First-principles data

According to HSE, tetragonal ZrOTe in P4/nmm has a theoretical least direct gap of 1.50 eV, a theoretical band gap with spin-orbit coupling of 1.02 eV and a theoretical least direct gap with spin-orbit coupling of 1.22 eV.
At the r²SCAN level, cubic Rh₄V₃LiSb₄ in P-43m shows a theoretical least direct gap of 0.48 eV.
At the r2SCAN+rVV10 level, monoclinic SnSb₂Se₃S in P2₁/m shows a theoretical least direct gap of 0.90 eV.
According to HSE, rhombohedral ReFrF₆ in R-3m has a theoretical least direct gap of 1.89 eV.
At the HSE level, RbKLiAs in R3m shows a theoretical least direct gap of 0.79 eV and a theoretical band gap with spin-orbit coupling of 0.72 eV.
According to B3LYP, rhombohedral RbClO₃ in R3m has a theoretical least direct gap of 7.45 eV.
According to HSE, monoclinic LiNaKAs in P2₁/m has a theoretical least direct gap of 1.01 eV.
According to r2SCAN+rVV10, monoclinic RuTlKCl₆ in C2 has a theoretical least direct gap of 0.48 eV and a theoretical band gap with spin-orbit coupling of 0.40 eV.
At the HSE level, trigonal ScSrLiCl₆ in P-31c shows a theoretical least direct gap of 5.66 eV and a theoretical band gap with spin-orbit coupling of 5.63 eV.
According to HSE, Ba4BiInO8 in Cmmm has a theoretical least direct gap of 2.87 eV and a theoretical band gap with spin-orbit coupling of 2.66 eV.
At the HSE level, cubic AgRbSiTe₃ in P2₁3 shows a theoretical least direct gap of 2.09 eV.
At the HSE level, RbMgTiBr6 in C2/c shows a theoretical least direct gap of 2.65 eV.